r2SCAN run on CaLaBi (space group I4/mmm) finished: magnetic moment = 0.00 μB/formula unit
r2SCAN run on thulium ruthenium boride TmRu3B2 (space group No. 191) (remark: 4f moments left out) finished: magnetic moment = 0.00 μB/formula unit